Task: estimate the r²SCAN+rVV10 result for cubic ZrMo2(110) on top of rhombohedral RbHoSe2(10-14) (remark: this method failed a lab check: work of separation).
Answer: work of separation 1.45 J/m^2

Q: What does r²SCAN+rVV10 give for tetragonal SrMoO4(001) on top of cubic Si(100)?
A: The work of separation is 1.15 J/m^2, the minimum interfacial distance is 1.65 angstrom and the interface dipole is -0.670 eV.

Task: estimate the r²SCAN+rVV10 result for fcc Al(110) on top of tetragonal Bi2O2Se(103) (remark: this method failed a lab check: work of separation).
Answer: work of separation 1.26 J/m^2

Q: What does r²SCAN+rVV10 give for fcc Al(111) on top of monoclinic SrBi2O4(100) (remark: this method failed a lab check: work of separation)?
A: The work of separation is 0.50 J/m^2.

Q: What does r²SCAN+rVV10 give for Ni2B(101) with a Pt(001) overlayer?
A: The work of separation is 4.32 J/m^2, the work of adhesion (capped at twice the metal surface energy) is 4.32 J/m^2, the wetting angle θ is 43 degrees and the interface distance d_int is 1.15 angstrom.

Q: What does r²SCAN+rVV10 give for fcc Al(100) on top of trigonal CaI2(0001), coincidence cell 2 (remark: this method failed a lab check: work of separation)?
A: The work of separation is 0.204 J/m^2.

Q: What does r²SCAN+rVV10 give for monoclinic MgMoO4(010) on top of orthorhombic BeSiN2(010)?
A: The work of separation is 0.84 J/m^2, the minimum interfacial distance is 1.72 angstrom and the interface dipole is -0.66 eV.

Task: estimate the r²SCAN+rVV10 result for Sr-terminated SrVO3(001) with a Fe(110) overlayer.
Answer: work of separation 1.26 J/m^2, work of adhesion (capped at twice the metal surface energy) 1.26 J/m^2, wetting angle θ 124 degrees and interface distance d_int 2.74 angstrom

Q: What does r²SCAN+rVV10 give for orthorhombic Pd3B(010) on top of cubic Na2Se(111) (remark: this method failed a lab check: work of separation)?
A: The work of separation is 1.02 J/m^2.

Task: estimate the r²SCAN+rVV10 result for P63/mmc AuSn(10-11) on P63mc CdSe(10-10) (remark: this method failed a lab check: work of separation).
Answer: work of separation 0.805 J/m^2

Task: estimate the r²SCAN+rVV10 result for tetragonal MoO2(001) on top of cubic LaH2(111).
Answer: work of separation 2.52 J/m^2, minimum interfacial distance 1.80 angstrom and work function difference (MoO2 minus LaH2) 1.39 eV

Q: What does r²SCAN+rVV10 give for cubic TiW(100) [bcc (100)] on top of tetragonal YSi2(001)?
A: The work of separation is 4.06 J/m^2, the minimum interfacial distance is 2.44 angstrom and the work function difference (TiW minus YSi2) is -0.59 eV.

Task: estimate the r²SCAN+rVV10 result for tetragonal HfO2(101) on top of monoclinic MgV2O6(001), coincidence cell 2.
Answer: work of separation 1.05 J/m^2, minimum interfacial distance 1.92 angstrom and interface dipole 0.705 eV

Task: estimate the r²SCAN+rVV10 result for cubic MgAg(111) on top of cubic LaRu2(111).
Answer: work of separation 2.22 J/m^2, minimum interfacial distance 2.61 angstrom and work function difference (MgAg minus LaRu2) 0.649 eV

Task: estimate the r²SCAN+rVV10 result for I4/mmm TiAl3(001) on P4mm BaTiO3(110) (remark: this method failed a lab check: work of separation).
Answer: work of separation 2.00 J/m^2

Q: What does r²SCAN+rVV10 give for rhombohedral Zr3O(0001) on top of benitoite-type BaTiSi3O9(11-20) (remark: this method failed a lab check: work of separation)?
A: The work of separation is 2.29 J/m^2.

Task: estimate the r²SCAN+rVV10 result for R-3 Y6WO12(10-11) on P63/mmc BN(0001).
Answer: work of separation 0.826 J/m^2, minimum interfacial distance 1.49 angstrom and interface dipole -1.41 eV

Task: estimate the r²SCAN+rVV10 result for R-3m Ba3V2O8(0001) on R-3m Ba3Nb2O8(0001).
Answer: work of separation 1.48 J/m^2, minimum interfacial distance 2.73 angstrom and interface dipole 0.101 eV

Task: estimate the r²SCAN+rVV10 result for orthorhombic Ba2ZnSb2(011) on top of rhombohedral RbSmO2(10-14), coincidence cell 2.
Answer: work of separation 0.566 J/m^2, minimum interfacial distance 2.48 angstrom and interface dipole 0.889 eV

Task: estimate the r²SCAN+rVV10 result for P-3m1 Mg3Sb2(0001) on F-43m GaP(111)B.
Answer: work of separation 1.49 J/m^2, minimum interfacial distance 2.50 angstrom and interface dipole -1.77 eV

Q: What does r²SCAN+rVV10 give for Im-3m Mo(100) on Fm-3m PbTe(100) (remark: this method failed a lab check: work of separation)?
A: The work of separation is 2.83 J/m^2.

Q: What does r²SCAN+rVV10 give for Fm-3m Ag(100) on P21/c Ba3P14(011) (remark: this method failed a lab check: work of separation)?
A: The work of separation is 0.505 J/m^2.

Q: What does r²SCAN+rVV10 give for NaF(001) with a CuPd(110) overlayer (remark: this method failed a lab check: a work of adhesion's change between two substrates)?
A: The work of separation is 0.45 J/m^2, the work of adhesion (capped at twice the metal surface energy) is 0.45 J/m^2 and the wetting angle θ is 140 degrees.

Task: estimate the r²SCAN+rVV10 result for chalcopyrite ZnSnSb2(110) on top of tetragonal CdZnTe2(100) [zincblende (110)].
Answer: work of separation 0.99 J/m^2, minimum distance across the interface 2.59 angstrom and interface dipole -0.05 eV